Computed values

r²SCAN predicts that Pd2CuP (space group Pnma) has a cell volume of 224.0 Å³ and a number of atoms in the cell of 16.
r²SCAN predicts that lutetium orthotantalate (LuTaO4) (space group I4_1/amd) has a cell volume (24 atoms) of 337.4 Å³.
r²SCAN+rVV10 gives SbAsSe4 (space group C2/m) a cell volume of 673.4 Å³, a number of atoms in the cell of 24 and a volume per atom of 28.06 Å³.
PBEsol gives V4WCr3N4 (space group Amm2) a cell volume (24 atoms) of 235.3 Å³.
PBE predicts that CsCeRh5As2 (space group P4/mmm) has a cell volume (Z = 1) of 191.8 Å³.
CHGNet 0.3.0+D3(BJ) (machine-learned potential) predicts that ordered In0.4Ga0.4Al0.2N (space group C222_1) has a cell volume of 511.2 Å³ and a number of atoms in the cell of 40.
r²SCAN predicts that zinc metavanadate (ZnV2O6) (space group P-1) has a cell volume (Z = 2) of 439.6 Å³ and a volume per atom of 24.42 Å³.
r²SCAN gives ordered CuTe0.5Se0.5S (space group Cmc2_1) a cell volume (24 atoms) of 530.4 Å³.
r²SCAN predicts that αII-oxovanadium(V) phosphate has a cell volume (Z = 2) of 159.5 Å³.
r²SCAN+U+rVV10 predicts that Cs2TlWCl6 (space group Fm-3m) has a cell volume of 1287 Å³ and a number of atoms in the cell of 40.
PBEsol predicts that BaHgSi (space group P6_3/mmc) has a cell volume (6 atoms) of 170.1 Å³.
r²SCAN+rVV10 gives In2Se7 (space group P2_12_12_1) a cell volume (Z = 4) of 1073 Å³.
r²SCAN predicts that Zr8Ti (space group Pmma) has a cell volume of 404.8 Å³ and a number of atoms in the cell of 18.
r²SCAN predicts that MgCdZn2O4 (space group R3m) has a cell volume (hexagonal axes) of 309.3 Å³, a number of formula units Z of 3 and a volume per atom of 12.89 Å³.
PBEsol predicts that La3TiAl2O9 (space group P4/mmm) has a cell volume (Z = 1) of 167.5 Å³.
PBE gives GaAl5As5P (space group Pmm2) a cell volume (12 atoms) of 277.2 Å³.
MS0 gives rhombohedral germanium(II) telluride a cell volume (hexagonal axes, Z = 3) of 157.3 Å³.
HSE06 predicts that GaAlAs2 (space group R-3m) has a cell volume (hexagonal axes) of 223.1 Å³ and a number of formula units Z of 3.
r²SCAN+U gives CsRb2MoF6 (space group P21/c) a cell volume (Z = 2) of 416.4 Å³.
r²SCAN-L predicts that Ti2InN (space group R-3m) has a cell volume (hexagonal axes) of 173.1 Å³, a number of formula units Z of 3 and a volume per atom of 14.43 Å³.
PBEsol predicts that Al6NP4As (space group P3m1) has a cell volume (Z = 1) of 228.8 Å³.
PBEsol gives Cd6Zn6S9Te2Se (space group P31m) a cell volume (Z = 1) of 567.5 Å³.
r²SCAN+rVV10 predicts that Na2AgBi (space group Cmcm) has a cell volume (16 atoms) of 428.5 Å³.
r²SCAN gives rock-salt BaSe (space group Fm-3m) a cell volume (Z = 4) of 293.4 Å³.